{"formula": "Al4(P2S6)3", "sg": "C2", "case": "As on S's site, site 4c at 0.08 0.18 0.23, in the growth that favours it most", "xc": "r²SCAN+rVV10 with HSE06 band edges", "formation energy at the VBM for charge state +1 [eV]": 0.53, "formation energy at the VBM for charge state 0 [eV]": 1.64, "formation energy at the VBM for charge state -1 [eV]": 2.92}
{"formula": "Be2SnSiAs4", "sg": "I-4", "case": "As vacancy, in the growth that favours it most", "xc": "r²SCAN with HSE06 band edges", "formation energy at the VBM for charge state +1 [eV]": 1.81, "formation energy at the VBM for charge state 0 [eV]": 2.19, "formation energy at the VBM for charge state -1 [eV]": 3.17}
{"formula": "Pb2ZrTiO6", "sg": "R3m, rhombohedral", "case": "sulfur replacing oxygen, 9b lattice site, (x, y, z) = (0.17, 0.83, 0.29), growth limit where this defect forms most easily", "xc": "r²SCAN with HSE06 band edges", "remark": "further charges may be stable", "formation energy at the VBM for charge state +4 [eV]": -1.83, "formation energy at the VBM for charge state +3 [eV]": -0.50, "formation energy at the VBM for charge state +2 [eV]": 0.26, "formation energy at the VBM for charge state +1 [eV]": 1.57, "formation energy at the VBM for charge state 0 [eV]": 2.36}
{"formula": "LiVO2(TeO3)", "sg": "P212121", "case": "F on O's site, site 4a at 0.18 0.68 0.08, in the growth that favours it most", "xc": "r²SCAN with HSE06 band edges", "remark": "further charges may be stable", "formation energy at the VBM for charge state +1 [eV]": -1.77}
{"formula": "MgCdSe2", "sg": "R3m, rhombohedral", "case": "interstitial cadmium, at the defect's most favorable μ limit", "xc": "r²SCAN+rVV10 with HSE06 band edges", "remark": "further charges may be stable", "formation energy at the VBM for charge state 0 [eV]": 2.99}
{"formula": "CaMg2As2", "sg": "P-3m1, trigonal", "case": "calcium-on-magnesium antisite, at the defect's most favorable μ limit", "xc": "r²SCAN with HSE06 band edges", "formation energy at the VBM for charge state 0 [eV]": 0.48}
{"formula": "CuInW2O8", "sg": "C2/c, monoclinic", "case": "copper-on-indium antisite, at the defect's most favorable μ limit", "xc": "r²SCAN with HSE06 band edges", "remark": "further charges may be stable", "formation energy at the VBM for charge state -1 [eV]": 0.86, "formation energy at the VBM for charge state -2 [eV]": 1.37}
{"formula": "Ca5SeS4", "sg": "C2/m", "case": "Se vacancy, in the growth that favours it most", "xc": "r²SCAN with HSE06 band edges", "remark": "further charges may be stable", "formation energy at the VBM for charge state +2 [eV]": -3.81, "formation energy at the VBM for charge state +1 [eV]": -2.23, "formation energy at the VBM for charge state 0 [eV]": 0.44}
{"formula": "LaBiCu2O2Se2", "sg": "P4mm, tetragonal", "case": "magnesium replacing copper, at the defect's most favorable μ limit", "xc": "r²SCAN with HSE06 band edges", "formation energy at the VBM for charge state +1 [eV]": 1.49, "formation energy at the VBM for charge state 0 [eV]": 2.49}
{"formula": "B3 AlAs", "case": "hydrogen at an interstitial site, at the defect's most favorable μ limit", "xc": "r²SCAN with HSE06 band edges", "formation energy at the VBM for charge state +1 [eV]": 1.11, "formation energy at the VBM for charge state -1 [eV]": 3.17}
{"formula": "anti-Ruddlesden-Popper Ba4Sb2O", "sg": "I4/mmm, tetragonal", "case": "oxygen monovacancy, at the defect's most favorable μ limit", "xc": "r²SCAN+rVV10 with HSE06 band edges", "remark": "further charges may be stable; The perfect crystal gains by a distortion that a defect or a carrier set off in another calculation, so it is probably unstable at 0 K, and these numbers are for the undistorted form", "formation energy at the VBM for charge state +2 [eV]": -1.31, "formation energy at the VBM for charge state +1 [eV]": -1.11}
{"formula": "antifluorite Na2Se", "sg": "Fm-3m, cubic", "case": "magnesium replacing sodium, at the defect's most favorable μ limit", "xc": "r²SCAN+rVV10 with HSE06 band edges", "formation energy at the VBM for charge state +1 [eV]": -2.14, "formation energy at the VBM for charge state 0 [eV]": 0.82}
{"formula": "Ga2Si2O7", "sg": "P2_1/c, monoclinic", "case": "interstitial gallium, at the defect's most favorable μ limit", "xc": "r²SCAN with HSE06 band edges", "remark": "further charges may be stable", "formation energy at the VBM for charge state +3 [eV]": -7.09, "formation energy at the VBM for charge state +2 [eV]": -3.19}
{"formula": "spinel ZnSc2O4", "case": "dysprosium replacing scandium, at the defect's most favorable μ limit", "xc": "r²SCAN with HSE06 band edges", "formation energy at the VBM for charge state +1 [eV]": 0.60, "formation energy at the VBM for charge state 0 [eV]": 0.85}
{"formula": "BaMg2Bi2", "sg": "P-3m1, trigonal", "case": "interstitial magnesium, at the defect's most favorable μ limit", "xc": "r²SCAN+rVV10 with HSE06 band edges", "remark": "further charges may be stable", "formation energy at the VBM for charge state +2 [eV]": -0.38, "formation energy at the VBM for charge state +1 [eV]": 0.32, "formation energy at the VBM for charge state 0 [eV]": 1.28}
{"formula": "TlHCO2", "sg": "Pnna, orthorhombic", "case": "copper at an interstitial site, at the defect's most favorable μ limit", "xc": "r²SCAN with HSE06 band edges", "remark": "further charges may be stable", "formation energy at the VBM for charge state 0 [eV]": 2.64, "formation energy at the VBM for charge state -1 [eV]": 5.64}
{"formula": "perovskite YGaO3", "sg": "Pnma", "case": "Ga on Y's site, in the growth that favours it most", "xc": "r²SCAN with HSE06 band edges", "remark": "further charges may be stable", "formation energy at the VBM for charge state +1 [eV]": 0.80, "formation energy at the VBM for charge state 0 [eV]": 1.56, "formation energy at the VBM for charge state -1 [eV]": 6.39, "formation energy at the VBM for charge state -2 [eV]": 11.06}
{"formula": "Sc2TeSe2", "sg": "Immm, orthorhombic", "case": "hydrogen at an interstitial site, at the defect's most favorable μ limit", "xc": "r²SCAN+rVV10 with HSE06 band edges", "formation energy at the VBM for charge state +1 [eV]": 0.66, "formation energy at the VBM for charge state -1 [eV]": 2.69}
{"formula": "Bi4Ti3O12", "sg": "Pc, monoclinic", "case": "aluminum replacing titanium, 2a (0.58, 0.25, 0.36), allowed μi giving the lowest defect ΔHf", "xc": "r²SCAN with HSE06 band edges", "remark": "further charges may be stable", "formation energy at the VBM for charge state +3 [eV]": -0.38, "formation energy at the VBM for charge state +2 [eV]": 0.31, "formation energy at the VBM for charge state +1 [eV]": 0.96, "formation energy at the VBM for charge state -1 [eV]": 1.98}
{"formula": "Cd3Te2Se", "sg": "Cc, monoclinic", "case": "selenium monovacancy, at the defect's most favorable μ limit", "xc": "r²SCAN+rVV10 with HSE06 band edges", "formation energy at the VBM for charge state +2 [eV]": 0.19, "formation energy at the VBM for charge state 0 [eV]": 1.59, "formation energy at the VBM for charge state -1 [eV]": 3.22, "formation energy at the VBM for charge state -2 [eV]": 4.74}
{"formula": "tetragonal Cu2S", "case": "oxygen replacing sulfur, at the defect's most favorable μ limit", "xc": "r²SCAN with HSE06 band edges", "formation energy at the VBM for charge state 0 [eV]": 1.13, "formation energy at the VBM for charge state -1 [eV]": 3.21, "formation energy at the VBM for charge state -2 [eV]": 4.34}
{"formula": "Zn3BeTe4", "sg": "I-42m, tetragonal", "case": "promethium replacing zinc, 2a (0, 0, 0), allowed μi giving the lowest defect ΔHf", "xc": "r²SCAN+rVV10 with HSE06 band edges", "formation energy at the VBM for charge state +1 [eV]": 0.97, "formation energy at the VBM for charge state 0 [eV]": 2.87, "formation energy at the VBM for charge state -1 [eV]": 5.07, "formation energy at the VBM for charge state -2 [eV]": 7.76, "formation energy at the VBM for charge state -3 [eV]": 11.09}
{"formula": "TiO2-II", "case": "carbon replacing oxygen, at the defect's most favorable μ limit", "xc": "r²SCAN with HSE06 band edges", "remark": "further charges may be stable", "formation energy at the VBM for charge state -2 [eV]": 9.71}
{"formula": "La2O2Se", "sg": "P-3m1, trigonal", "case": "oxygen monovacancy, at the defect's most favorable μ limit", "xc": "r²SCAN with HSE06 band edges", "remark": "further charges may be stable", "formation energy at the VBM for charge state +2 [eV]": -3.90, "formation energy at the VBM for charge state +1 [eV]": -2.28, "formation energy at the VBM for charge state 0 [eV]": 0.36}